{"compound": "NiAgCu2Al6", "space_group": "P3m1", "method": "EAM (force field)", "unit cell volume [Å³]": 165.6, "number of atoms in the cell": 10}
{"compound": "ReNi8", "space_group": "I4/mmm", "method": "LDA", "volume of the conventional unit cell [Å³]": 188.8, "number of formula units Z": 2}
{"compound": "full-Heusler Co2MnAl", "method": "r2SCAN", "unit-cell volume (Z = 4) [Å³]": 181.4, "volume per atom [Å³]": 11.34}
{"compound": "LaY2Co2B2O3", "space_group": "I4/mmm", "method": "PBEsol", "unit cell volume [Å³]": 245.2, "number of atoms in the cell": 20}
{"compound": "Cd4SSeTe2", "space_group": "P3m1", "method": "PBEsol", "volume of the unit cell [Å³]": 241.0, "number of atoms in the cell": 8}
{"compound": "Ta2RuAu", "space_group": "P4/nmm", "method": "r2SCAN", "cell volume [Å³]": 134.1, "number of atoms in the cell": 8}
{"compound": "Ca2Ni3Ga", "space_group": "R-3m", "method": "SevenNet-l3i5 (machine-learned potential)", "unit-cell volume (hexagonal axes, Z = 3) [Å³]": 293.2}
{"compound": "AuCrO2", "space_group": "P6_3/mmc", "method": "PBEsol", "remark": "not the ground state", "unit cell volume (8 atoms) [Å³]": 94.00}
{"compound": "Mg2FePtO6", "space_group": "R3", "method": "HSE06", "volume of the unit cell (hexagonal axes, Z = 3) [Å³]": 309.0, "volume per atom [Å³]": 10.30}
{"compound": "La2Co3Zn14", "space_group": "R-3m", "method": "r2SCAN", "unit cell volume (hexagonal axes, Z = 3) [Å³]": 893.2}
{"compound": "In2AlGa3Se6", "space_group": "Cm", "method": "r2SCAN+D3(BJ)", "unit-cell volume (Z = 2) [Å³]": 633.1}
{"compound": "CaGe2F6", "space_group": "C2/c", "method": "PBE", "cell volume (Z = 4) [Å³]": 836.6, "volume per atom [Å³]": 23.24}
{"compound": "TaWNb2P4", "space_group": "Amm2", "method": "AM05", "cell volume V (Z = 2) [Å³]": 242.1, "volume per atom [Å³]": 15.13}
{"compound": "Ca2Zn(PO4)2·2H2O", "space_group": "P-1", "method": "r2SCAN", "unit-cell volume [Å³]": 185.1, "number of formula units Z": 1}
{"compound": "InGaAs2", "space_group": "Pmm2", "method": "r2SCAN", "unit-cell volume (4 atoms) [Å³]": 84.58}
{"compound": "LiAgY2S4", "space_group": "R-3m", "method": "r2SCAN", "volume of the conventional unit cell (hexagonal axes) [Å³]": 504.5, "number of atoms in the cell": 24}
{"compound": "YAl2N3", "space_group": "C2/c", "method": "r2SCAN", "volume of the conventional unit cell [Å³]": 261.2, "number of atoms in the cell": 24, "volume per atom [Å³]": 10.88}
{"compound": "PbHfSe3", "space_group": "P21/m", "method": "r2SCAN+rVV10", "unit cell volume [Å³]": 288.6, "number of atoms in the cell": 10, "volume per atom [Å³]": 28.86}
{"compound": "Cd3Zn3Se2Te4", "space_group": "Cm", "method": "r2SCAN", "cell volume (Z = 2) [Å³]": 713.0}
{"compound": "Mo2CuAl3", "space_group": "P6_3/mmc", "method": "PET-OMat-S (machine-learned potential)", "volume of the unit cell (12 atoms) [Å³]": 171.3}
{"compound": "InGa3P4", "space_group": "P3m1", "method": "PBE", "volume of the unit cell [Å³]": 355.4, "number of formula units Z": 2}
{"compound": "LuAlSi", "space_group": "I41md", "method": "SevenNet-l3i5 (machine-learned potential)", "conventional cell volume (Z = 4) [Å³]": 234.3}
{"compound": "CrPt", "space_group": "Pmma", "method": "PBEsol", "unit cell volume (4 atoms) [Å³]": 53.05, "volume per atom [Å³]": 13.26}
{"compound": "Li2ReS3", "space_group": "R-3c", "method": "PET-OMat-S (machine-learned potential)", "conventional cell volume (hexagonal axes) [Å³]": 536.1, "number of formula units Z": 6}